DFT results

Calculations on NaRh2(P2O7)2 (space group P-1) with DFT-r2SCAN yield a computed whole band gap of the insulating spin of 2.00 eV.